DFT results

AlTiO2(BO3) (P21/c)
functional: r2SCAN+U, harmonic
centroid of the r2SCAN+U phonon DOS: 519 cm⁻¹
zero-point energy (r2SCAN+U): 96.6 meV/atom
maximum phonon frequency (r2SCAN+U): 1333 cm⁻¹